Calculated properties

Formula  Space group  Case  Theory  Remark  Seebeck coefficient at 600 K (doping 1e+18 per cm³) [μV/K]  Seebeck coefficient at 600 K (doping 1e+19 per cm³) [μV/K]  Seebeck coefficient at 600 K (doping 1e+20 per cm³) [μV/K]  Seebeck coefficient at 600 K (doping 1e+21 per cm³) [μV/K]
CaPdTeO6  P-31c  holes  r²SCAN+SOC  The holes are so heavy that they may hop rather than move in bands, which the calculation assumes  826  628  430  233